ferroelectric PS3Sn was studied in r²SCAN+rVV10, where its unit cell volume equals 467.0 Å³ and its number of atoms in the cell equals 20.
Au (gold) was studied in optB86b-vdW, where its unit cell volume equals 69.93 Å³ and its number of atoms in the cell equals 4.
BaSrSn2Se6 (Imm2) was studied in DFT-r2SCAN, where its unit cell volume equals 581.4 Å³, its number of formula units Z equals 2 and its volume per atom equals 29.07 Å³.
Within EAM (force field), CoPtCu6 (P-6m2) is found to have a unit cell volume of 93.25 Å³, a number of formula units Z of 1 and a volume per atom of 11.66 Å³.
Bi2P2Te3 (R-3m, #166) was studied in DFT-PBEsol, where its unit cell volume (hexagonal axes) equals 566.3 Å³, its number of atoms in the cell equals 21 and its volume per atom equals 26.97 Å³.
Within r²SCAN+rVV10, F3In2 (P2_1/c, #14) is found to have a unit cell volume of 375.4 Å³ and a number of atoms in the cell of 20.
CoHfSi3 (Cmmm, #65) was studied in SevenNet-l3i5 (machine-learned potential), where its unit cell volume equals 292.6 Å³ and its number of atoms in the cell equals 20.
Within DFT-PBEsol, GeIrRuV (P4mm, #99) is found to have a unit cell volume (Z = 1) of 54.24 Å³ and a volume per atom of 13.56 Å³.
AgCo4Ru2 (R3m, #160) was studied in DFT-PBEsol, where its unit cell volume (hexagonal axes, Z = 3) equals 257.6 Å³.
Within optB88-vdW, MgSnO3 (Pm-3m) is found to have a unit cell volume of 65.60 Å³ and a number of formula units Z of 1.
Within DFT-r2SCAN, Ag4C2O3S3 (Pm, #6) is found to have a unit cell volume (Z = 1) of 216.0 Å³.
Within DFT-r2SCAN, NaLiNi2F6 (Pc) is found to have a unit cell volume of 217.0 Å³ and a number of formula units Z of 2.
NaSi4Y (I-4m2, #119) was studied in DFT-r2SCAN, where its unit cell volume equals 235.0 Å³ and its number of atoms in the cell equals 12.
AgCuNi6Pb11Sn (Pm, #6) was studied in DFT-HSE06, where its unit cell volume (Z = 1) equals 436.9 Å³ and its volume per atom equals 21.84 Å³.
Within SevenNet-l3i5 (machine-learned potential), Ag (elemental silver) (I4/mmm, #139) is found to have a unit cell volume (2 atoms) of 36.46 Å³.
Rb2CaInBr5 (Cmc21) was studied in r²SCAN+rVV10, where its unit cell volume equals 1321 Å³ and its number of atoms in the cell equals 36.